formula & space group & system & method & result \\
\hline
La2Ni4Al5 & Fmmm & - & r2SCAN & Vzz(La) 9.43 ×10²¹ V/m²; (Vxx − Vyy)/Vzz at the La site 0.18; modulus of the lanthanum nuclear quadrupole coupling e²Qq/h 47.0 MHz; highest ν_NQR(La) 10.0 MHz; Vzz(Ni) -1.16 ×10²¹ V/m²; (Vxx − Vyy)/Vzz at the Ni site 0.04 \\
Ba3In2As3P & C2 & at 1 GPa & PET-OMat-S (machine-learned potential) & lowest optical phonon frequency at Γ (imaginary shown as negative) 39.92 cm^-1 \\